Computed values

* tetragonal KCsMg2As2 (P4mm): DFT-LDA volume of the conventional unit cell 163.4 Å³, number of atoms in the cell 6
* tetragonal Rh3IrAl4 (P4/mmm): r²SCAN volume of the conventional unit cell 106.0 Å³, number of formula units Z 1, volume per atom 13.25 Å³
* tetragonal Ga2GeTe (I-42d): r²SCAN volume of the conventional unit cell 424.3 Å³, number of atoms in the cell 16
* hexagonal CrAl5 (P6_322): r²SCAN volume of the conventional unit cell (Z = 2) 171.7 Å³, volume per atom 14.31 Å³
* rhombohedral In2Ga3SbAs4 (R3m): HSE volume of the conventional unit cell (hexagonal axes) 791.3 Å³, number of formula units Z 3, volume per atom 26.38 Å³
* MnPdCuSn (R-3m): r²SCAN volume of the conventional unit cell (hexagonal axes) 376.6 Å³, number of atoms in the cell 24, volume per atom 15.69 Å³
* rhombohedral La6WO12 (R-3): r²SCAN volume of the conventional unit cell (hexagonal axes) 913.7 Å³, number of atoms in the cell 57
* orthorhombic dicalcium lead tetraoxide (Ca2PbO4) (Pbam): MACE-MPA-0 (machine-learned potential) volume of the conventional unit cell 200.3 Å³, number of formula units Z 2, volume per atom 14.31 Å³
* Ir8PdPt (P4/m): DFT-LDA volume of the conventional unit cell (10 atoms) 139.5 Å³
* hexagonal Zr6GaP2 (P-62m): GGA-PBEsol volume of the conventional unit cell (9 atoms) 169.0 Å³, volume per atom 18.77 Å³
* tetragonal Cs2PdSe8 (I4_1/acd): B3LYP volume of the conventional unit cell (88 atoms) 3450 Å³
* monoclinic TlWOCl4 (C2/m): r2SCAN+U+rVV10 volume of the conventional unit cell (14 atoms) 326.2 Å³
* hexagonal Cs3Fe2Br9 (P6_3/mmc): r2SCAN+rVV10 volume of the conventional unit cell 907.5 Å³, number of atoms in the cell 28
* beta-mercury(II) sulfide (F-43m): r²SCAN volume of the conventional unit cell (8 atoms) 209.4 Å³
* hexagonal aluminium nitride (AlN) (P6_3/mmc): N12 volume of the conventional unit cell 32.76 Å³, number of formula units Z 2
* trigonal CaIr2O6 (P-31m): MACE-MPA-0 (machine-learned potential) volume of the conventional unit cell 122.2 Å³, number of atoms in the cell 9, volume per atom 13.57 Å³
* tetragonal LuThRh8B8 (P-4m2): r²SCAN volume of the conventional unit cell 211.7 Å³, number of formula units Z 1
* monoclinic ZrAs2O5 (P2/c): r2SCAN+rVV10 volume of the conventional unit cell 223.4 Å³, number of atoms in the cell 16
* RbMg2BiTe (Pnma): HSE06+D3 volume of the conventional unit cell (Z = 4) 635.2 Å³
* hexagonal Ni2B3 (P6_3/mmc): DFT-LDA volume of the conventional unit cell (Z = 2) 80.18 Å³
* orthorhombic CsAcMgTe3 (Cmcm): GGA-PBEsol volume of the conventional unit cell (24 atoms) 986.4 Å³, volume per atom 41.10 Å³
* tetragonal SrCoCl4 (I4_1/a): r2SCAN+U volume of the conventional unit cell 612.2 Å³, number of formula units Z 4
* orthorhombic NaLiCu2O2 (Imm2): r²SCAN volume of the conventional unit cell (24 atoms) 323.3 Å³
* rhombohedral Y6NbS12 (R-3): GGA-PBEsol volume of the conventional unit cell (hexagonal axes, 57 atoms) 1284 Å³, volume per atom 22.53 Å³